Computed values

Zr3CoGa (space group C2/m) was studied in DFT-r2SCAN, where its computed band gap equals 0.0 eV.

YCo2Al5 (space group Immm) was studied in DFT-r2SCAN, where its computed band gap equals 0.0 eV.

zinc orthotitanate (space group Imma) was studied in DFT-r2SCAN, where its computed band gap equals 1.9 eV. Experiment gives Zn2TiO4 (cubic inverse spinel, Fd-3m) an optical gap of 3.56 eV (direct Tauc plot, phase assigned within multiphase powder, diffuse reflectance Tauc plot).

triclinic lithium titanyl phosphate was studied in DFT-HSE06, where its computed band gap equals 5.0 eV.

Cs2Br2ClF3 (space group P3m1) was studied in r²SCAN+D4, where its computed band gap equals 3.3 eV.

Hg5Ga2Se8 (space group I-4m2) was studied in DFT-HSE06, where its computed band gap equals 0.8 eV.

Within HISS, YZrIr2Ga (space group F222) is found to have a computed band gap of 0.0 eV.

ramsdellite-type titanium dioxide (uniaxial strain ∥ [010]: +3%) was studied in DFT-HSE06, where its computed band gap equals 4.0 eV. As measured, TiO2 (TiO2(B)) has a band gap of 3.0 eV (n-type).

Within DFT-r2SCAN, Ta6S (space group P-1) is found to have a computed band gap of 0.0 eV.

germanium telluride (space group P6_3/mmc) was studied in MS0, where its computed band gap equals 0.0 eV. When GeTe (R3m) is measured, the optical gap is 0.5 eV.

Within DFT-HSE06, Na6NiO4 (space group Cc) is found to have a computed band gap of 2.3 eV.

Sr3EuIrO6 (space group R-3c) was studied in DFT-r2SCAN, where its computed band gap equals 0.2 eV.